| crystal | space group | theory | total magnetic moment per atom [μB/atom] |
|---|---|---|---|
| Ti2In4Sn | P4/mbm | DFT (r2SCAN) | 0.00 |
| rubidium lead vanadium bromide RbPbVBr6 | C2, no. 5 | r²SCAN+U+rVV10 | 0.22 |